Simulation summary

Au2GaAlO4 (P-3m1) was studied in DFT-r2SCAN, where its unit cell volume equals 92.56 Å³ and its number of formula units Z equals 1.
Within DFT-r2SCAN, BeRu3V2 (P4/mmm, #123) is found to have a cell volume (Z = 1) of 75.00 Å³.
RhNbGe (F-43m, #216) was studied in DFT-r2SCAN, where its unit-cell volume (Z = 4) equals 209.5 Å³ and its volume per atom equals 17.46 Å³.
Cu13Au2 (P-1, #2) was studied in EAM (force field), where its volume of the unit cell equals 185.2 Å³ and its number of atoms in the cell equals 15.
B2NAs (P-6m2, #187) was studied in GFN1-xTB (tight binding) (remark: doubtful: it relaxed to a cell whose proportions differ from the given one's by over 8%), where its unit cell volume equals 49.26 Å³, its number of formula units Z equals 1 and its volume per atom equals 12.31 Å³.
In3AlN4 (Pm-3m, #221) was studied in DFT-PBE, where its unit-cell volume equals 96.62 Å³ and its number of atoms in the cell equals 8.
marcasite-type NiAs2 was studied in revPBE, where its unit cell volume (6 atoms) equals 104.2 Å³ and its volume per atom equals 17.37 Å³.
Within DFT-PBEsol, Al3AsSb2 (Pmm2, #25) is found to have a cell volume of 323.2 Å³ and a number of formula units Z of 2.
Within DFT-PBE, Al3BN4 (Cm, #8) is found to have a unit cell volume of 151.4 Å³ and a number of formula units Z of 2.
Within DFT-PBEsol, GaFeCu2Se4 (I-42m, #121) is found to have a volume of the unit cell of 334.6 Å³ and a number of formula units Z of 2.
InBa3O (Pm-3m, #221) was studied in DFT (LDA), where its unit cell volume (Z = 1) equals 155.2 Å³.
Sc2InN3 (P-3m1) was studied in DFT-PBEsol, where its conventional cell volume (6 atoms) equals 69.49 Å³.
Within HSEsol, Cd3BeS2Te2 (R3m, #160) is found to have a cell volume V (hexagonal axes, 24 atoms) of 625.4 Å³.
Within Stillinger-Weber (force field), ZnHgCd3S5 (R3m, #160) is found to have a unit cell volume (hexagonal axes) of 713.0 Å³, a number of atoms in the cell of 30 and a volume per atom of 23.77 Å³.
B20 GaPd was studied in HSE06+D3, where its unit cell volume (Z = 4) equals 112.6 Å³.
Within DFT (LDA), C11b Cr2Al (I4/mmm) is found to have a volume of the unit cell of 70.69 Å³ and a number of formula units Z of 2.